DFT results

formula, symmetry, method, result
CuN2F2, "C2/m, no. 12", r²SCAN+rVV10, Bader volume averaged over Cu sites 9.9 Å^3; Bader volume averaged over N sites 15.5 Å^3; Bader volume averaged over F sites 13.8 Å^3
BaCu3Ge2, "C2/m, no. 12", DFT-r2SCAN, Bader volume averaged over Ba sites 27.0 Å^3; Bader volume averaged over Cu sites 14.4 Å^3; Bader volume averaged over Ge sites 22.0 Å^3
MnPd4Au4, I4/mmm, DFT-r2SCAN, Bader volume averaged over Mn sites 10.7 Å^3; Bader volume averaged over Pd sites 15.6 Å^3; Bader volume averaged over Au sites 17.7 Å^3
ZrMnGa2, "P4/mmm, no. 123", DFT-r2SCAN, Bader volume averaged over Zr sites 15.0 Å^3; Bader volume averaged over Mn sites 14.9 Å^3; Bader volume averaged over Ga sites 18.8 Å^3
Sr2Rh3As4, "P4mm, no. 99", DFT-r2SCAN, Bader volume averaged over Sr sites 17.9 Å^3; Bader volume averaged over Rh sites 18.9 Å^3; Bader volume averaged over As sites 22.7 Å^3
BaPtCuAl, "R3m, no. 160", DFT-r2SCAN, Bader volume averaged over Ba sites 29.4 Å^3; Bader volume averaged over Pt sites 32.9 Å^3; Bader volume averaged over Cu sites 20.2 Å^3; Bader volume averaged over Al sites 11.4 Å^3
Zr2VGa2, "P4/mbm, no. 127", DFT-r2SCAN, Bader volume averaged over Zr sites 16.0 Å^3; Bader volume averaged over V sites 17.1 Å^3; Bader volume averaged over Ga sites 21.6 Å^3
Pd7CuSb2, "I4/mmm, no. 139", DFT-r2SCAN, Bader volume averaged over Pd sites 17.5 Å^3; Bader volume averaged over Cu sites 11.7 Å^3; Bader volume averaged over Sb sites 18.7 Å^3
RbBeI3, C2/m, r²SCAN+rVV10, Bader volume averaged over Rb sites 30.9 Å^3; Bader volume averaged over Be sites 2.6 Å^3; Bader volume averaged over I sites 51.3 Å^3
Ba4MnTa3O12, "Im-3m, no. 229", r²SCAN+U, Bader volume averaged over Ba sites 21.6 Å^3; Bader volume averaged over Mn sites 9.4 Å^3; Bader volume averaged over Ta sites 9.3 Å^3; Bader volume averaged over O sites 12.9 Å^3
Zr4AuAlN2, "P-6m2, no. 187", DFT-r2SCAN, Bader volume averaged over Zr sites 14.1 Å^3; Bader volume averaged over Au sites 26.2 Å^3; Bader volume averaged over Al sites 24.3 Å^3; Bader volume averaged over N sites 12.5 Å^3
BaAgCuCl5, "C2/c, no. 15", r²SCAN+U+rVV10, Bader volume averaged over Ag sites 18.5 Å^3; Bader volume averaged over Ba sites 27.1 Å^3; Bader volume averaged over Cu sites 14.0 Å^3; Bader volume averaged over Cl sites 29.4 Å^3
V4ZnC2As, "P-6m2, no. 187", DFT-r2SCAN, Bader volume averaged over V sites 9.2 Å^3; Bader volume averaged over Zn sites 18.1 Å^3; Bader volume averaged over C sites 11.0 Å^3; Bader volume averaged over As sites 17.6 Å^3
Sc3RuAl2, "P4/mmm, no. 123", DFT-r2SCAN, Bader volume averaged over Sc sites 11.5 Å^3; Bader volume averaged over Ru sites 25.2 Å^3; Bader volume averaged over Al sites 25.0 Å^3
Sc6NbO12, R-3, DFT-r2SCAN, Bader volume averaged over Sc sites 8.4 Å^3; Bader volume averaged over Nb sites 8.8 Å^3; Bader volume averaged over O sites 13.1 Å^3